Calculated properties

Task: estimate the GGA-PBEsol result for a (110) film of YAuCuIn (about 10 Å thick, with Pt for the outermost Au).
Answer: mean distance to the nearest neighbour 2.770 Å, height between the outermost atoms 7.960 Å and distance from a replaced site to the nearest atom of the rest of the film 2.710 Å

Task: estimate the r2SCAN+rVV10 result for BiSn3Se6 (P21/m).
Answer: layer thickness between outermost nuclei 11.32 Å, layer spacing in the crystal 10.11 Å and shortest contact between layers 3.35 Å

Task: estimate the r²SCAN result for Ca2Mg3Si4 (C2/m).
Answer: mean Bader charge (Ca) 1.39 e, mean Bader charge (Mg) 1.52 e and mean Bader charge (Si) -1.83 e

Q: What does r2SCAN+rVV10 give for Pm-3m MgPd(110) on F-43m ZnS(110) (remark: this method failed a lab check: work of separation)?
A: The work of separation is 1.15 J/m².

Task: estimate the OFR2 result for In3Sn4 (C2/m) (remark: doubtful: it includes the strain energy of another functional's geometry).
Answer: energy of formation 0.1 eV per atom

Task: estimate the r²SCAN result for Na2LiGaP2 (Cmce).
Answer: energy of formation -0.7 eV per atom

Task: estimate the HSE result for an Au_Pb center in CsPbCl2Br (Cmmm) (1 in every 6 substituted) (remark: doubtful).
Answer: substitution energy 3.5 eV

Task: estimate the HSE result for Ga in place of Si at the interface of CoSi2(111) on Si(111), type B (1.95×10¹⁴ per cm²) (remark: the contact is strongly strained; an idealized interface; the same calculation in r2SCAN failed its lab check).
Answer: segregation energy (from the interior of Si) -0.99 eV, segregation energy (from the interior of CoSi2) -0.65 eV and partition energy (inside CoSi2 less inside Si) -0.34 eV

Task: estimate the r²SCAN result for CuSF (P-1).
Answer: elastic constant (C24) -4.5 GPa, elastic constant (C25) -3.2 GPa, elastic constant (C26) 3.0 GPa, elastic constant (C34) -2.3 GPa, elastic constant (C35) -10.8 GPa and elastic constant (C36) 1.8 GPa

Q: What does AM05 give for NbMo7 (P4/mmm)?
A: The density of states within about 0.2 eV of the Fermi level is 0.551 states/eV per atom.

Q: What does PBEsol+DMFT give for ordered NbAs0.5P0.5 (R3m) (using the Hf2AsP cell parameters)?
A: The theoretical band gap is 0.0 eV.

Task: estimate the r²SCAN result for Ni20Zn3P6 (Fm-3m).
Answer: reflectance (450 nm) 47 %, reflectance (550 nm) 52 %, reflectance (633 nm) 56 % and reflectance (650 nm) 58 %

Q: What does r2SCAN shifted to the HSE06 gap give for Cs2ThU3O12 (R-3m)?
A: The refractive index at long wavelengths is 1.94, the electronic permittivity is 3.75, the refractive index at 589 nm is 1.99, the birefringence at long wavelengths is 0.002, the birefringence at 589 nm is 0.010 and the Abbe number is 23.

Q: What does r²SCAN give for Ca3Zn2In (P4/mmm)?
A: The interband ε2 (3 eV) is 6.3 and the interband ε2 (5 eV) is 4.2.

Q: What does r²SCAN give for La2NiZn7 (P-4m2)?
A: The states at the Fermi level per eV per atom of its element (La 5d) is 1.52, the states at the Fermi level per eV per atom of its element (La 4f) is 0.11, the states at the Fermi level per eV per atom of its element (Ni 3d) is 0.66 and the states at the Fermi level per eV per atom of its element (Zn 3d) is 0.012.

Task: estimate the r²SCAN result for Magnéli phase V5O9.
Answer: largest atomic moment 1.29 μB, magnetisation 0.58 T and lead of parallel spins over the best other order 18 meV per magnetic atom